Simulation summary

Calculations on Sr3Y(BO3)3 (R-3) (at 300 K) with DFT-r2SCAN yield a median free path (heat carriers) of 9.8 nm, a median speed (heat carriers) of 2.6 km/s and a median lifetime (heat carriers) of 2.9 ps.

Calculations on Mo2K2O7 (P-1) (at a temperature of 300 K) with DFT-r2SCAN yield a median free path (heat carriers) of 4.6 nm, a median speed (heat carriers) of 1.9 km/s and a median lifetime (heat carriers) of 2.3 ps.

Calculations on La3TeO9B (P63) (at a temperature of 600 K) with DFT-r2SCAN yield a median free path (heat carriers) of 13 nm, a median speed (heat carriers) of 2.6 km/s and a median lifetime (heat carriers) of 4.6 ps.

Calculations on CaZnO2 (Pna21) (at 300 K) with DFT-r2SCAN yield a median free path (heat carriers) of 16 nm, a median speed (heat carriers) of 2.8 km/s and a median lifetime (heat carriers) of 5.9 ps.